Computed values

We ran r²SCAN on Nb3Ru (Fm-3m) and found that its volume of the unit cell (16 atoms) is 266.1 Å³. When Hf2Zr3TiFeSe2 (Cm) is calculated with PBEsol, the cell volume V (Z = 4) is 649.1 Å³. When LaB6 (Pm-3m) is calculated with PET-MAD-S 1.6 (machine-learned potential), the volume of the conventional unit cell (7 atoms) is 72.63 Å³ and the volume per atom is 10.38 Å³. When Ti3VO8 (No. 8) is calculated with r²SCAN, the unit cell volume (24 atoms) is 284.4 Å³ and the volume per atom is 11.85 Å³. When Ti6RhIr (No. 65) is calculated with r²SCAN, the volume of the unit cell (16 atoms) is 250.7 Å³. When Ba3NiTa2O9 (No. 164) is calculated with RPBE, the volume of the conventional unit cell (Z = 1) is 214.0 Å³. We ran r²SCAN on SrTa3Ir2PtCuSn4 (No. 160) and found that its volume of the unit cell (hexagonal axes, Z = 3) is 769.7 Å³ and its volume per atom is 21.38 Å³. We ran N12 on TiRh4Al3 (No. 123) and found that its unit cell volume (8 atoms) is 108.1 Å³ and its volume per atom is 13.51 Å³. When WTi3CN3 (No. 156) is calculated with PBE, the conventional cell volume (8 atoms) is 81.58 Å³. When Cr2NiIn (No. 11) is calculated with r²SCAN, the unit cell volume (48 atoms) is 704.2 Å³. When Au3In (No. 221) is calculated with HSE06, the unit cell volume is 73.68 Å³, the number of atoms in the cell is 4 and the volume per atom is 18.42 Å³. We ran r²SCAN on Sc2FePd (No. 225) and found that its conventional cell volume is 271.8 Å³ and its number of formula units Z is 4. When O3-NaCoO2 (No. 166) is calculated with LAK, the unit-cell volume (hexagonal axes, 12 atoms) is 114.5 Å³. We ran r²SCAN on Mg2Ga2O5 (No. 12) and found that its volume of the conventional unit cell (144 atoms) is 1430 Å³. We ran WC on MnSe (No. 194) and found that its unit cell volume (Z = 2) is 74.47 Å³ and its volume per atom is 18.62 Å³. We ran r²SCAN on W3Zr4MoSi8 (No. 6) and found that its unit cell volume is 253.1 Å³, its number of formula units Z is 1 and its volume per atom is 15.82 Å³. We ran r²SCAN on Ag3Sb4O13 (No. 160) and found that its unit cell volume (hexagonal axes, Z = 3) is 819.0 Å³. When BaCdSb2 (No. 139) is calculated with PBEsol, the volume of the unit cell is 512.2 Å³, the number of formula units Z is 4 and the volume per atom is 32.01 Å³. We ran SCAN on Na3WO4Cl (No. 129) and found that its conventional cell volume is 290.2 Å³ and its number of atoms in the cell is 18. When Co4InS8 (No. 216) is calculated with PBEsol, the unit cell volume (52 atoms) is 893.3 Å³. When orthorhombic perovskite RbNbO3 is calculated with r²SCAN, the cell volume is 137.7 Å³, the number of formula units Z is 2 and the volume per atom is 13.77 Å³. When Ba2Zr2Ni3O8 (I4/mmm) is calculated with PBEsol, the unit cell volume is 407.1 Å³, the number of atoms in the cell is 30 and the volume per atom is 13.57 Å³. When Ga3P2As (No. 44) is calculated with PBE, the cell volume is 262.8 Å³ and the number of formula units Z is 2. When tetragonal BaO2 (No. 139) is calculated with MACE-MPA-0+D3(BJ) (machine-learned potential), the volume of the unit cell is 102.5 Å³, the number of formula units Z is 2 and the volume per atom is 17.08 Å³.